## Ti2MoAu (P4/mmm)
r2SCAN results
interband ε2 (0.5 eV): 61
interband ε2 (0.75 eV): 33
interband ε2 (1 eV): 30
interband ε2 (1.25 eV): 26
interband ε2 (1.5 eV): 23
interband ε2 (2 eV): 32

## Sc2IrZn (P4/mmm)
r2SCAN results
interband ε2 (0.5 eV): 34
interband ε2 (0.75 eV): 32
interband ε2 (1 eV): 31
interband ε2 (1.25 eV): 24
interband ε2 (1.5 eV): 26
interband ε2 (2 eV): 15

## V3PtC (Pm-3m)
r2SCAN results
interband ε2 (0.5 eV): 46
interband ε2 (0.75 eV): 47
interband ε2 (1 eV): 41
interband ε2 (1.25 eV): 40
interband ε2 (1.5 eV): 34
interband ε2 (2 eV): 25

## La2Pt4CuGa3 (P-4m2)
r2SCAN results
interband ε2 (3 eV): 10
interband ε2 (5 eV): 8.2